DFT results

orthorhombic InScMgS4 in #74
functional: r2SCAN
field gradient Vzz (Mg): 0.50 ×10²¹ V/m²
field gradient's asymmetry (Mg): 0.01
quadrupole coupling size (Mg): 2.41 MHz
highest NQR line (Mg): 0.723 MHz
field gradient Vzz (Sc): -0.79 ×10²¹ V/m²
field gradient's asymmetry (Sc): 0.51

La11In9Al4 in Cmmm
functional: r2SCAN
field gradient Vzz (Al): -2.53 ×10²¹ V/m²
field gradient's asymmetry (Al): 0.41
quadrupole coupling size (Al): 8.95 MHz
highest NQR line (Al): 2.60 MHz

ZrMn2 in P63/mmc
functional: r2SCAN
field gradient Vzz (Zr): -1.51 ×10²¹ V/m²
field gradient's asymmetry (Zr): 0.47
quadrupole coupling size (Zr): 6.45 MHz
highest NQR line (Zr): 1.86 MHz

orthorhombic AuCa2GeSi2 in #69
functional: r2SCAN
field gradient Vzz (Ge): 4.06 ×10²¹ V/m²
quadrupole coupling size (Ge): 19.3 MHz
highest NQR line (Ge): 3.10 MHz

hexagonal SnIrTm in #189
functional: r2SCAN
field gradient Vzz (Sn): 5.31 ×10²¹ V/m²
field gradient's asymmetry (Sn): 0.83

tetragonal PtPd9Sc2 in #123
functional: r2SCAN
field gradient Vzz (Sc): -0.19 ×10²¹ V/m²
field gradient's asymmetry (Sc): 0.00
quadrupole coupling size (Sc): 1.04 MHz
highest NQR line (Sc): 0.222 MHz

monoclinic RbAgN2O6 in #14
functional: r2SCAN
field gradient Vzz (Rb): 2.72 ×10²¹ V/m²
field gradient's asymmetry (Rb): 0.50
quadrupole coupling size (Rb): 8.79 MHz
highest NQR line (Rb): 4.57 MHz
field gradient Vzz (Ag): -5.92 ×10²¹ V/m²
field gradient's asymmetry (Ag): 0.94

cubic Zn3PdBa in #221
functional: r2SCAN
field gradient Vzz (Ba): 0.00 ×10²¹ V/m²
field gradient Vzz (Pd): 0.00 ×10²¹ V/m²
field gradient Vzz (Zn): -12.7 ×10²¹ V/m²
field gradient's asymmetry (Zn): 0.00
quadrupole coupling size (Zn): 37.5 MHz
highest NQR line (Zn): 11.3 MHz

TbPtP in P-6m2
functional: r2SCAN
field gradient Vzz (P): -4.39 ×10²¹ V/m²
field gradient's asymmetry (P): 0.00

orthorhombic Sc3Sb2Se in #71
functional: r2SCAN
field gradient Vzz (Sb): -0.35 ×10²¹ V/m²
field gradient's asymmetry (Sb): 0.57
quadrupole coupling size (Sb): 4.63 MHz
highest NQR line (Sb): 1.32 MHz
field gradient Vzz (Se): -1.81 ×10²¹ V/m²
field gradient's asymmetry (Se): 0.12

YInGa2Br6 in R3
functional: r2SCAN+rVV10
field gradient Vzz (Y): -0.25 ×10²¹ V/m²
field gradient's asymmetry (Y): 0.00
field gradient Vzz (In): 2.06 ×10²¹ V/m²
field gradient's asymmetry (In): 0.00
quadrupole coupling size (In): 38.4 MHz
highest NQR line (In): 6.40 MHz

orthorhombic PbKCsO3 in #63
functional: r2SCAN
field gradient Vzz (Cs): 12.6 ×10²¹ V/m²
field gradient's asymmetry (Cs): 0.42
quadrupole coupling size (Cs): 1.04 MHz
highest NQR line (Cs): 0.219 MHz
field gradient Vzz (K): -1.71 ×10²¹ V/m²
field gradient's asymmetry (K): 0.57

tetragonal AlPdLa2 in #123
functional: r2SCAN
field gradient Vzz (La): -0.80 ×10²¹ V/m²
field gradient's asymmetry (La): 0.00
quadrupole coupling size (La): 4.00 MHz
highest NQR line (La): 0.858 MHz
field gradient Vzz (Pd): -0.71 ×10²¹ V/m²
field gradient's asymmetry (Pd): 0.00

orthorhombic In6ScCa5 in #71
functional: r2SCAN
field gradient Vzz (Sc): -1.19 ×10²¹ V/m²
field gradient's asymmetry (Sc): 0.04
quadrupole coupling size (Sc): 6.30 MHz
highest NQR line (Sc): 1.35 MHz

CaLaMgAl2Si3O12(OH) in P21/m
functional: r2SCAN
field gradient Vzz (Ca): -4.73 ×10²¹ V/m²
field gradient's asymmetry (Ca): 0.27
quadrupole coupling size (Ca): 4.67 MHz
highest NQR line (Ca): 0.993 MHz
field gradient Vzz (La): -17.6 ×10²¹ V/m²
field gradient's asymmetry (La): 0.17

Ti5Ga3S in P63/mcm
functional: r2SCAN
field gradient Vzz (Ga): 5.81 ×10²¹ V/m²
field gradient's asymmetry (Ga): 0.63
quadrupole coupling size (Ga): 24.0 MHz
highest NQR line (Ga): 12.8 MHz
field gradient Vzz (S): -2.30 ×10²¹ V/m²
field gradient's asymmetry (S): 0.08